Computed values

r2SCAN meta-GGA gives Cl on O's site next to interstitial O in monoclinic ZrO2 in P21/c (remark: Cl_O–O_i(+3) has rearranged away from the named sites) a metastable (+3/+2) level relative to the valence band maximum of 0.75 eV.